Task: estimate the DFT (r2SCAN) result for hexagonal Ho$_{2}$NiAs$_{2}$ (space group P6$_{3}$/mmc).
Answer: energy above hull 27 meV/atom, states at Fermi level 0.22 per eV per atom, unenhanced Sommerfeld coefficient 2.60 mJ/(mol K²) and density 8.87 g/cm³

Task: estimate the DFT (r2SCAN) result for orthorhombic YAuSnS$_{3}$ (space group Pnma).
Answer: isochoric heat capacity (50 K) 53.4 J/(mol K), isochoric heat capacity (100 K) 94.2 J/(mol K), isochoric heat capacity (200 K) 129.0 J/(mol K), isochoric heat capacity (298 K) 139.2 J/(mol K), isochoric heat capacity (600 K) 147.0 J/(mol K) and isochoric heat capacity (1000 K) 148.8 J/(mol K)